formula	symmetry	system	functional	refractive index at 589 nm with excitons
GeSiN2O	Cc	on the lattice of TiSiN2O	HSE06+BSE	1.973
CuCNSe	R3m	on the lattice of CuCNS	G0W0+BSE	2.378
KSrRhH6	F-43m, no. 216	+3% equibiaxial strain in (110), other strain components zero	HSE06+BSE	2.099